{"compound": "TlPdScCl6", "space_group": "P312", "method": "r2SCAN+rVV10", "average electron effective mass [mₑ]": 8.00}
{"compound": "NH4VO3", "space_group": "Pbcm, #57", "method": "r2SCAN+rVV10", "average electron effective mass [mₑ]": 4.30}
{"compound": "CsH", "space_group": "Pm-3m", "system": "+3% biaxial strain in the (111) plane", "method": "vdW-DF-C09", "remark": "doubtful", "average electron effective mass [mₑ]": 0.37}
{"compound": "C12H10Co2O11S2", "space_group": "C2/c", "method": "r2SCAN+rVV10", "average electron effective mass [mₑ]": 5.60}